CaNiC in P42/mmc; GGA-PBEsol (remark: without LO-TO splitting); highest zone-center phonon frequency: 854 cm-1
tetragonal SrHfO3, Fe interstitial (Fe_i); r2SCAN, against HSE06's band edges; defect's donor level, below the conduction-band bottom: 1.46 eV; defect's acceptor level, above the valence-band top: 4.82 eV; defect's deepest level, from the nearer band edge: 2.31 eV
(0001)-oriented La3YAl8 surface in P3m1, top layer half a plane of Al, then La and 3 Al; r2SCAN meta-GGA; work function: 2.45 eV
Tl4V2O7 in P-3m1, holes; r2SCAN+SOC; highest power factor over relaxation time (with a coefficient of at least 100 microvolt per K, 300 K): 3.6 ×10¹⁰ W/(m K² s)
RhIrGe2 in P21/m; r2SCAN meta-GGA; mean interband ε2 from 800 to 2500 nm: 12
(100)-oriented MgCO3 surface in Pnma; r2SCAN+rVV10; surface semilocal ionisation energy: 7.36 eV; surface semilocal electron affinity: 2.21 eV
Cu2Sb on SiGe(001); r2SCAN meta-GGA; interface energy: 0.64 J/m²
ordered Ta1.5Nb0.5Mo in P4/mmm; vdW-DF3-opt1; density of states within about 0.2 eV of the Fermi level: 0.926 states/eV per atom
MnGaAl in P4/nmm, double counting: fixed, bands: pbesol, kelvin: 600; PBEsol+DMFT at 600 K with a fixed double counting; magnetic ions' share of the states at the poorer edge of the gap by DMFT, taken as 0 if there is no gap or a wide band sets it: 0.00 %; mean lasting moment of the Mn atoms by DMFT: 2.25 μB
La4Ga2O in I4/mmm; DFT-LDA; density of states within about 0.2 eV of the Fermi level: 0.828 states/eV per atom
(101)-oriented FeRuSi4 surface in Cmce, nonmagnetic calculation; r2SCAN meta-GGA; surface energy: 1.76 J/m2
Zn2GeTe4 in I-42m; r2SCAN meta-GGA; bulk modulus: 32 GPa
C10H10FN2O2V in C2/c; r2SCAN+rVV10; formation energy: -0.42 eV/atom
Eu2Zn2O2SeS in P3m1; r2SCAN+U; Curie temperature: 16 K; mean field temperature: 21 K; Curie Weiss temperature: 20 K; magnon bandwidth: 2.2 meV; spin wave stiffness: 5.6 meV Å²; exchange stiffness: 0.20 pJ/m
FrAu3S2 in P-3m1; PET-MAD-S 1.6 (machine-learned potential); lowest optical phonon at the zone centre (negative if imaginary): 34.45 cm⁻¹
Pt4B3 in C2/c; r2SCAN meta-GGA; states at the Fermi level: 0.25 per eV per atom
strontium fluoride (111)/indium phosphide (111)B interface, lattice match 2; r2SCAN+rVV10; work of separation: 0.469 J/m²; shortest distance across: 2.38 Å; interface dipole: -1.01 eV
Zn8Al in I4/mmm; r2SCAN meta-GGA; states at the Fermi level: 0.24 per eV per atom
B6NP5 in Pmm2; DFT-LDA (remark: doubtful: it includes the strain energy of another functional's geometry); formation energy: -0.43 eV/atom
TlBeCrTe3 in P21/m; r2SCAN+rVV10; net magnetic moment: 0.00 μB/atom
KNa5AlAs3 in P-1; HSE06 hybrid DFT; calculated least direct gap: 1.42 eV
Sc5Ir6Al in Immm; r2SCAN meta-GGA; interband ε2 (0.5 eV): 107; interband ε2 (0.75 eV): 103; interband ε2 (1 eV): 63; interband ε2 (1.25 eV): 43; interband ε2 (1.5 eV): 29; interband ε2 (2 eV): 15
LaAuIn2 in I4/mmm; r2SCAN meta-GGA; field gradient Vzz (La): 0.78 ×10²¹ V/m²; field gradient's asymmetry (La): 0.00; quadrupole coupling size (La): 3.86 MHz; highest NQR line (La): 0.828 MHz
LuPd4 in I4/m; HSE03; calculated band gap: 0.00 eV
CuMg2(PO4)2 in P-1; HSE06 hybrid DFT; sizes of the largest moments within atomic spheres (Cu): 0.77 μB
Zr3Cu4Ge2 in P-62m; r2SCAN+rVV10; net magnetic moment: 0.00 μB/atom
MnPd(001)/argon(100) interface; r2SCAN+rVV10 (remark: this method failed a lab check: work of separation); work of separation: 0.21 J/m²
C2H5KN3O3PS2 in P-1; r2SCAN+rVV10; nearest neighbours (O–H): 0.98 Å; nearest neighbours (N–H): 1.03 Å; nearest neighbours (C–O): 1.23 Å; nearest neighbours (P–N): 1.70 Å; nearest neighbours (P–S): 1.96 Å; nearest neighbours (K–O): 2.67 Å
Ag2BAsS4 in Pmn21; r2SCAN meta-GGA; volume: 19.6 Å³/atom
B2GaAl2N5 in I-4m2; GGA-PBEsol; static dielectric constant: 11.0
Fm-3m HoAs(100) on P63/mmc Hf(0001); r2SCAN+rVV10; work of separation: 2.24 J/m²; shortest distance across: 2.72 Å; contact potential: -0.62 eV
(11-20)-oriented GaAlAsSb surface in R3m, thickness t = 8.4 Å; GGA-PBEsol; surface energy: 0.59 J/m2